Computed values

[r2SCAN+rVV10 with HSE06 band edges] CsHoZnTe3 (space group Cmcm), point defect N_{Te}, 8f lattice site located at 0, 0.38, 0.56 (remark: further charges may be stable; 4f levels left out): E(-1/+1) - E_VBM = 0.13 eV, E_CBM - E(-1/+1) = 1.94 eV
[r2SCAN+rVV10] C2H2AgClN2S2 (space group P212121): bulk/shear modulus ratio = 2.74, longitudinal sound velocity = 3.30 km/s, transverse speed of sound = 1.64 km/s, average sound velocity = 1.84 km/s, Debye temperature = 222 K, minimal lattice thermal conductivity (k_min) = 0.60 W/(m K)
[GGA-PBEsol] cobalt phosphosulphide (space group P21/c): compression modulus = 174 GPa
[r2SCAN+U] CoGeF6 (space group R-3), calculated at 600 K: heat-carrier mean free path (median) = 9.5 nm, median heat-carrier speed = 3.1 km/s, median lifetime of heat-carrying phonons = 2.9 ps
[r2SCAN+D3(BJ)-ATM] ZnGa2SiO6 (space group P-3m1): formation energy from the elements = -1.98 eV atom⁻¹
[r2SCAN+rVV10] sulvanite Cu3NbTe4 (space group P-43m), calculated at 300 K: wavenumber below which vibrational modes carry 50% of the heat current = 35 cm-1, wavenumber below which vibrational modes carry 90% of the heat current = 63 cm-1
[r2SCAN+rVV10] Tl2SrHgBr6 (space group R3): hole effective mass in the ab plane = 3.2 m0, m_h* along c = 5.5 m0
[HSE06+D3] CaMgAsCl (space group R-3m), at 3 gigapascals: theoretical band-gap energy = 2.65 eV
[GGA-PBEsol] CaZnCuGe2 (space group I-4m2): lowest ω_opt(Γ) (< 0 if imaginary) = 49.23 cm-1, ab-plane electron-phonon resistivity at 300 K = 10.85 μΩ·cm, c-axis electron-phonon resistivity at 300 K = 15.19 μΩ·cm, total EPC strength λ = 0.260, electronic mean free path at T = 300 K = 16.62 nm
[r2SCAN+rVV10 shifted to the HSE06 gap] K3Nd3US8 (space group R-3m): static refractive index n(0) = 2.06, clamped-ion dielectric permittivity ε(∞) = 4.26, n(589 nm) = 2.14, long-wavelength birefringence = 0.163, birefringence Δn at 589 nm = 0.201, photon energy at which the direct absorption coefficient reaches 1 μm⁻¹ = 2.81 eV
[r²SCAN] BaSn2Ge2 (space group I4/mmm): electric field gradient (EFG) V_zz at germanium nuclei = 1.35 ×10²¹ V/m², EFG asymmetry parameter η at the Ge site = 0.00, magnitude of the Ge quadrupole coupling constant = 6.41 MHz, highest Ge NQR frequency = 1.07 MHz
[r²SCAN] LaMnGa4 (space group Cmcm): max. atomic-sphere spin moment m_s = 3.43 Bohr magnetons